Computed values

DFT-r2SCAN gives the (010) surface of GaTi2TaO8 (P2/c) a γ_surf of 1.17 J/m2.